[GGA-PBEsol] AgIrCu2Al2 in Fmm2: formation enthalpy = -0.02 eV atom⁻¹
[r²SCAN] Zr₄TiRu₅ in P4/mmm: mean Bader effective charge QB of Zr = 1.54 e, mean Bader effective charge QB of Ti = 1.45 e, mean Bader effective charge QB of Ru = -1.52 e